DFT results

r2SCAN gives BaPd2GaSb [P4/nmm, No. 129] an absorption of a small sphere in water (400 to 700 nm) of 32 μm²/μm³ and an absorption of a small sphere in water (700 to 1350 nm) of 6.2 μm²/μm³.
r2SCAN predicts that Mo2PtC [P-3m1, No. 164] has a permittivity at 633 nm (ε1) of -10 and a permittivity at 633 nm (ε2) of 25.
r2SCAN predicts that Hf3NbRu4 [Pmmm, No. 47] has a mean interband ε2 from 800 to 2500 nm of 34.
r2SCAN predicts that a (0001)-oriented surface of TmCo4B [P6/mmm, No. 191] (terminated by TmCo2 over 3 Co and, on the other side, terminated by 3 Co over TmB2) has a mean surface energy of 2.25 J/m² and a mean tensile surface stress averaged over directions of 0.6 N/m.
r²SCAN with hybrid band edges gives amorphous Sr0.6Nd0.4O1.2 on 4H-SiC (remark: a learned potential made the glass; this method failed a lab check: barrier for electrons; 4f levels left out) an electron barrier of -0.613 eV.
r²SCAN+rVV10 predicts that LaScSb [I4/mmm, No. 139] has a resistivity times mean free path along worst axis of 66.0 ×10⁻¹⁶ Ω m² and a spin polarisation of current of 44 %.
r²SCAN+rVV10 predicts that FeNbTe3 [P21/m, No. 11] (temp. 600 K) has a cubic forces at classical thermal displacements percent of harmonic of 27, a four phonon percent of heat carrying phonons scattering of 7 and a tunnelling percent of conductivity of 4.
r²SCAN+rVV10 gives LiUO2(PO4)·4H2O [P4/n, No. 85] a rms displacement at 298 K (P, c) of 0.118 Å, a rms displacement at 298 K (P, perpendicular to c) of 0.090 Å, a rms displacement at 298 K (O, c) of 0.137 Å and a rms displacement at 298 K (O, perpendicular to c) of 0.139 Å.